Computed values

[r2SCAN+rVV10] P21/c Pt5Se4(001) on P-3m1 TiSe2(0001): work of separation = 0.491 J/m², shortest distance across = 2.68 Å, contact potential = -0.168 eV
[r2SCAN+rVV10] cubic SrTe(100) on a cubic LaAlO₃(100) substrate: work of separation = 0.826 J/m², shortest distance across = 2.24 Å, interface dipole = 0.358 eV
[r2SCAN+rVV10] rhombohedral ZnSnF₆(011̄2) on a cubic K₂Pt(110) substrate: work of separation = 0.46 J/m², shortest distance across = 2.51 Å, interface dipole = 2.21 eV
[r2SCAN+rVV10] trigonal Ag₂BaS₂(101̄1) on a monoclinic HfO₂(101̄) substrate: work of separation = 0.874 J/m², shortest distance across = 2.46 Å, interface dipole = -0.776 eV
[r2SCAN+rVV10] rhombohedral CuInO₂(112̄0) on a trigonal MgBe₂N₂(101̄1) substrate: work of separation = 1.38 J/m², shortest distance across = 1.66 Å, interface dipole = 0.319 eV
[r2SCAN+rVV10] zinc-blende ZnTe(100) on a cubic CdS(100) substrate, lattice match 2: work of separation = 1.90 J/m², shortest distance across = 2.34 Å, interface dipole = -0.28 eV
[r2SCAN+rVV10] R-3m GeSb2Te4(0001) on I4/mmm Ba2HfS4(101): work of separation = 0.291 J/m², shortest distance across = 2.97 Å, interface dipole = 0.397 eV
[r2SCAN+rVV10] Ta(110) bonded to HfO₂(101) (tetragonal zirconia structure) (remark: this method failed a lab check: a work of adhesion's change between two substrates): work of separation = 2.31 J/m², work of adhesion (at most twice the metal's surface energy) = 2.31 J/m², contact angle = 101 degrees
[r2SCAN+rVV10] orthorhombic SrNbO₃(010) on a monoclinic Ni₃Sn₄(001) substrate: work of separation = 1.72 J/m², shortest distance across = 1.95 Å, contact potential = -2.35 eV
[r2SCAN+rVV10] cubic CdSe(110) on a cubic CsPbCl₃(100) substrate: work of separation = 0.365 J/m², shortest distance across = 2.56 Å, interface dipole = 0.990 eV
[r2SCAN+rVV10] cubic NaCl(100) on a cubic BaF₂(111) substrate: work of separation = 0.429 J/m², shortest distance across = 2.26 Å, interface dipole = 0.465 eV
[r2SCAN+rVV10] P63/m Si3N4(11-20) on P42/mnm SnO2(100): work of separation = 2.02 J/m², shortest distance across = 1.59 Å, interface dipole = -0.01 eV
[r2SCAN+rVV10] Fm-3m Ir(100) on P42/n Zr3Ge(100): work of separation = 5.55 J/m², shortest distance across = 2.46 Å, contact potential = 2.12 eV
[r2SCAN+rVV10] monoclinic MnPS₃(001) on a hexagonal Si₃N₄(101̄0) substrate: work of separation = 0.543 J/m², shortest distance across = 2.41 Å, interface dipole = -1.31 eV
[r2SCAN+rVV10] trigonal Zr₅Te₆(112̄0) on a monoclinic Nb₂Se₃(101̄) substrate: work of separation = 1.11 J/m², shortest distance across = 2.71 Å, contact potential = -1.18 eV
[r2SCAN+rVV10] double perovskite Ca₃WO₆(001) on a trigonal MgBe₂N₂(101̄1) substrate: work of separation = 1.15 J/m², shortest distance across = 1.62 Å, interface dipole = 0.181 eV